Calculated properties

formula & symmetry & functional & constant-volume temperature coefficient of the bandgap at 300 K [meV/K] & constant-volume zero-point band-gap renormalisation [meV] & phonon-induced band gap shift at 300 K (fixed lattice, including zero-point motion) [meV] \\
\hline
Pb$_3$ZrTi$_2$O$_9$ & Cm & DFT (r2SCAN) & -0.45 & -307 & -388 \\